Computed values

[r2SCAN] La2RhPt3Sn4 (P-4m2): bulk resistivity times mean free path along the axis where the product is largest = 67.9 ×10⁻¹⁶ Ω m²
[PBEsol] BaMnO3 (P63mc): top Γ-point phonon frequency ν_max with the long-range dipole-dipole (LO-TO) correction = 678 cm-1